formula	space group	method	result
AgCo$_2$InTe$_6$	P2$_1$	r2SCAN+rVV10	cell volume (40 atoms) 1063 Å³; volume per atom 26.58 Å³
1T-SnSe$_2$	-	HSE06+D3	cell volume 80.84 Å³; number of formula units Z 1
Pt3PdGe2Si2	Pm	DFT-PBEsol	unit cell volume (8 atoms) 123.8 Å³
NaScH4	Cmcm	DFT-PBEsol	cell volume 267.7 Å³; number of atoms in the cell 24
V$_5$Al$_2$C$_3$	R-3m	DFT-PBEsol	unit cell volume (hexagonal axes) 333.0 Å³; number of atoms in the cell 30
Cs$_2$Ge$_2$O$_3$	I2$_1$3	r2SCAN+rVV10	unit cell volume (Z = 4) 620.5 Å³; volume per atom 22.16 Å³
V$_2$Mo$_3$O$_{12}$	Pca2$_1$	r2SCAN+U	volume of the unit cell 1117 Å³; number of atoms in the cell 68
Y2Sc4As3Te3	P-1	DFT-r2SCAN	cell volume 292.1 Å³; number of atoms in the cell 12; volume per atom 24.35 Å³
hexagonal MoP	-	DFT-PBE	unit-cell volume 29.07 Å³; number of atoms in the cell 2
ScHfAg	Pnma	DFT-PBEsol	cell volume V (Z = 4) 241.6 Å³
Li2Ba4SrGa2P4H2S2	Pc	DFT-r2SCAN	conventional cell volume 1656 Å³; number of formula units Z 4; volume per atom 24.36 Å³
simple cubic Bi	-	DFT-PBEsol	cell volume 33.39 Å³; number of atoms in the cell 1